## Co4Pd2PtMn2 (C2/m)
PBEsol results
average distance between Pd and its 12 nearest neighbours: 2.650 Å
average distance between Pt and its 12 nearest neighbours: 2.620 Å